Within r²SCAN, Au2Ag4Sn3 (P-1) (remark: doubtful: it includes the strain energy of another functional's geometry) is found to have an enthalpy of formation of 0.02 eV atom⁻¹.
Within r²SCAN, tetragonal CuNiCo (P4/nmm) is found to have an average atomic basin volume of cobalt from Bader analysis of 10.6 Å^3, an average atomic basin volume of nickel from Bader analysis of 11.0 Å^3 and an average atomic basin volume of copper from Bader analysis of 11.1 Å^3.
Within r2SCAN+rVV10 with HSE06 band edges, PdHg(101) [P4/mmm] on HfO2(010) [Pbca] (remark: this method failed a lab check: a barrier's change between two metals on one substrate) is found to have a φ_Bn of 1.94 eV and a φ_Bp of 4.07 eV.
Within r2SCAN with hybrid band edges, amorphous Ga0.6Ba0.4O1.3 on GaN (remark: a learned potential made the glass) is found to have a hole barrier height of 0.577 eV.
Within r2SCAN+D4, trigonal Ca2BaI6 (P-31m) is found to have a calculated bandgap of 4.32 eV.
Within r2SCAN+rVV10, monoclinic Hg2As3Br (C2/c) is found to have an electron effective mass at 4° from [101] of 0.27 m₀, a m_e* along b of 0.37 m₀ and an electron effective mass at 5° from [10−1] of 0.57 m₀.
tetragonal PdIr4Y5 (P4/mmm) was studied in r²SCAN, where its electronic density of states at the Fermi level N(E_F) equals 0.35 per eV per atom.
Within HSE06 + spin-orbit coupling, hole carriers in orthorhombic SiP2 (Pbam) is found to have a maximum power factor per unit relaxation time (PF/τ) at 300 K of 8.1 ×10¹⁰ W/(m K² s), a maximum power factor per unit relaxation time (PF/τ) at 600 K of 17 ×10¹⁰ W/(m K² s) and a maximum power factor per unit relaxation time (PF/τ) at 900 K of 27 ×10¹⁰ W/(m K² s).
Within r²SCAN, amorphous Co52B28Cr20 (remark: a learned potential made the glass) is found to have a mass density ρ_m of 7.57 g cm⁻³.
a film of Cu3TaS4(110) [P-43m] on AlGaN2(100) [Pmc2_1] [wurtzite (11-20)] was studied in r2SCAN+rVV10, where its shortest film–substrate distance equals 1.89 Å.
Within HSE06, rhombohedral SrB2H6 (R3m) is found to have a calculated E_g^dir of 5.63 eV and a calculated band gap in the presence of spin-orbit coupling of 5.62 eV.
a monoclinic W2Ta(001) slab (C2/m) (12.1 Å thick layer) was studied in PBEsol, where its surface energy equals 3.66 J/m2.